{"compound": "VPO₄·2H₂O", "space_group": "P2₁/c, #14", "method": "r²SCAN+U+rVV10", "remark": "the magnetic order is undecided", "magnetic moment per formula unit [μB]": 2.00}
{"compound": "Sn₂WS₂", "space_group": "P6̄m2, #187", "method": "vdW-DF-cx", "magnetic moment [μB/formula unit]": 0.00}
{"compound": "Cs₂K₄Cu₂O₅", "space_group": "C2, #5", "method": "r²SCAN+U", "total magnetic moment [μB/formula unit]": 0.00}
{"compound": "SrPb₂O₃", "space_group": "Pnma, #62", "method": "HSE06+D3", "total spin moment [μB/formula unit]": 0.00}
{"compound": "DyLuS₂", "space_group": "P4/mmm, #123", "method": "r2SCAN meta-GGA", "remark": "4f moments left out", "net magnetic moment per formula unit [μB]": 0.00}
{"compound": "ZrVAg₂Ga₄", "space_group": "P4mm, #99", "method": "DFT (PBEsol)", "remark": "another spin order may be lower", "net moment [μB per formula unit]": 0.85}
{"compound": "MnFeCo₄Ga₂", "space_group": "R3̄m, #166", "method": "r2SCAN meta-GGA", "magnetic moment [μB per formula unit]": 9.89}
{"compound": "AuRuV₂O₇", "space_group": "C2, #5", "method": "r2SCAN meta-GGA", "remark": "another spin order may be lower", "magnetic moment [μB/formula unit]": 1.00}
{"compound": "Y₄N₃", "space_group": "R3̄m, #166", "method": "r²SCAN+D4", "net magnetic moment [μB per formula unit]": 0.00}
{"compound": "MgMnGe₂O₆", "space_group": "C2/c, #15", "method": "r²SCAN+U", "magnetic moment [μB per formula unit]": 0.00}
{"compound": "FeS (iron monosulfide)", "space_group": "P6̄m2, #187", "method": "r2SCAN meta-GGA", "remark": "not the ground state", "net moment [μB per formula unit]": 3.85}
{"compound": "TaW₂", "space_group": "C2/m, #12", "method": "DFT (PBE)", "net magnetic moment [μB per formula unit]": 0.00}